First-principles data

At the DFT (r2SCAN) level, MgPd₄Pt₃ (C2/m) shows a field gradient Vzz (Mg) of 0.43 ×10²¹ V/m², a field gradient's asymmetry (Mg) of 0.33, a quadrupole coupling size (Mg) of 2.06 MHz and a highest NQR line (Mg) of 0.607 MHz.

According to DFT (r2SCAN), a neutral In vacancy in Ti2InN (P63/mmc) (In-rich) has a defect formation energy of 1.7 eV.

At the r2SCAN+U+rVV10 level, Tl₂MoI₆ (R3̄) shows a net moment of 0.2 μB per atom.

At the r2SCAN with HSE06 band edges level, C_{N} in Ba₃ZnON₂ (P4/mmm) (in the growth that favours it most) shows a formation energy with Fermi level at valence band top (charge +1) of 2.92 eV, a formation energy with Fermi level at valence band top (charge 0) of 3.48 eV and a formation energy with Fermi level at valence band top (charge -1) of 4.30 eV.

According to DFT (r2SCAN), V₄C₃S (P6₃/mmc) has a field gradient Vzz (S) of 2.76 ×10²¹ V/m², a field gradient's asymmetry (S) of 0.07, a quadrupole coupling size (S) of 4.63 MHz and a highest NQR line (S) of 2.32 MHz.

According to r2SCAN shifted to the HSE06 gap, Al₄SnO₇ (Pmn2₁) has a refractive index at 589 nm (along a) of 1.79, a refractive index at 589 nm (along b) of 1.78 and a refractive index at 589 nm (along c) of 1.74.

According to r2SCAN+D3(BJ), 2H-SnS2 (P-3m1) (at 4.5 GPa) has a theoretical band gap of 1.4 eV. As measured, SnS2 (CdI2 type, P-3m1) at ambient pressure has a band gap of 2.21 eV (single crystal, 300 K, indirect, allowed transitions, optical absorption).

At the r2SCAN+U level, CuCoCrO₄ (P4₁22) shows a hole mass (in the ab plane) of 4.7 m_e and a hole mass (along c) of 6.5 m_e.

At the DFT-PBEsol level, BaHgAsF (P4/nmm) shows an energy of formation of -1.8 eV per atom.

At the DFT (r2SCAN) level, a TiWP₂(101) slab (Imm2) shows a surface energy of 2.2 J/m².

According to MACE-MPA-0 (machine-learned potential), Zr₂NbC₂N (I4/mmm) has a lowest optical phonon at the zone centre (negative if imaginary) of 130.7 cm⁻¹.

According to DFT-PBEsol, ZrFe4Si2 (P42/mnm) has a density of states within about 0.4 eV of the Fermi level of 0.939 states/eV per atom, a spin polarisation near the Fermi level of -3.29 % and a largest spin moment on one atom of 0.820 μB.

At the DFT (r2SCAN) level, Be3GePN5 (P1) (temperature: 300) shows a lattice thermal conductivity in its best direction at 300 K by the Boltzmann equation in r2SCAN of 72.26 W/(m K), a mean lattice thermal conductivity with one isotope of each element at 300 K by the Boltzmann equation in r2SCAN of 73.72 W/(m K), a share of the heat-carrying phonons' scattering that is by four-phonon collisions at 300 K by the Boltzmann equation in r2SCAN of 1.4 %, a free path beyond which half of the heat is carried at 300 K by the Boltzmann equation in r2SCAN of 227.0 nm, a lattice thermal conductivity along a at 300 K by the Boltzmann equation in r2SCAN of 69.08 W/(m K) and a lattice thermal conductivity along b at 300 K by the Boltzmann equation in r2SCAN of 63.90 W/(m K).

According to DFT (r2SCAN), Cu₃VTe₃Se (R3m) has a rms displacement along one axis at 0 K (Cu) of 0.049 Å, a rms displacement along one axis at 0 K (V) of 0.041 Å, a rms displacement along one axis at 0 K (Te) of 0.039 Å and a rms displacement along one axis at 0 K (Se) of 0.043 Å.

At the MACE-MPA-0 (machine-learned potential) level, YNb₂Ru₃ (P4/mmm) shows a volume of 18 Å³ per atom.

At the hybrid DFT (HSE06) level, hcp CrH shows an elastic constant C33 of 167 GPa, an elastic constant C44 of 65.7 GPa and an elastic constant C66 of 79.4 GPa.